First-principles data

formula; space group; functional; remark; result
tetragonal CrFe2Co4Pt9 (114) surface; P4/mmm; r2SCAN meta-GGA; on (114), O next to Cr, H to Pt; "r²SCAN barrier height ΔE‡ for dissociating adsorbed H2O 0.82 eV; r2SCAN saddle-point energy for H2O dissociation -0.09 eV"
orthorhombic La2In3Bi3 (112) surface; Pmmm; r2SCAN meta-GGA; on (112), O next to La, H to Bi and La; "r²SCAN barrier height ΔE‡ for dissociating adsorbed H2O 0.94 eV; r2SCAN H2O(g) dissociative chemisorption barrier 0.15 eV; r2SCAN saddle-point energy for H2O dissociation 0.153 eV"
tetragonal PdTl2 (110) surface; I4/mcm; r2SCAN meta-GGA; on the first side of (110), O next to Pd and Tl, H to Pd; "r²SCAN barrier height ΔE‡ for dissociating adsorbed H2O 1.24 eV; r2SCAN H2O(g) dissociative chemisorption barrier 1.00 eV; r2SCAN saddle-point energy for H2O dissociation 1.00 eV"
orthorhombic AuTlSb (010) surface; Pna2_1; r2SCAN meta-GGA; on (010), nearest to Au and Tl; "r²SCAN barrier height ΔE‡ for dissociating adsorbed H2O 1.33 eV; r2SCAN H2O(g) dissociative chemisorption barrier 0.92 eV; E_ads(dissociated H2O, adjacent fragments, r2SCAN) 0.57 eV; r2SCAN saddle-point energy for H2O dissociation 0.92 eV"